According to hybrid DFT (HSE06), CoRbS3Ta (P21/m) has a calculated band gap of 0.12 eV.
According to HSE06+D3(BJ), laitakarite (Bi4SSe2) (under 3 GPa pressure) has a calculated band gap of 0.00 eV.